C₁₂H₁₄O₂ (P1̄, triclinic); r2SCAN+rVV10; enthalpy of formation -0.17 eV/atom
thallium(I) metaborate (P4₁, tetragonal); r²SCAN; DOS effective mass md* of the conduction band 1.1 m₀; effective DOS Nc (T = 300 K) 3e+19 cm^-3; gap to the next-higher conduction band 0.04 eV; hole effective mass mh* 2.8 m₀; valence-band density-of-states effective mass 5.1 m₀; effective density of states in the valence band at room temperature 2.9e+20 cm^-3